Compound	System	Method	Cleavage energy [J m-2]
h-gallium monotelluride	2D sheet, 2 monolayers	PBE+D3(BJ)	0.3